Simulation summary

crystal; symmetry; theory; result
Cd2HgSe3; I-4m2; PET-OMAD-S (machine-learned potential); "unit-cell volume 340.3 Å³; number of atoms in the cell 12"
potassium cyanamide (K2CN2); I4/mmm; DFT-r2SCAN; "unit-cell volume 243.1 Å³; number of atoms in the cell 10; volume per atom 24.31 Å³"